Computed values

According to r2SCANh, TiPoO4 in No. 18 has a computed band gap of 2.37 eV.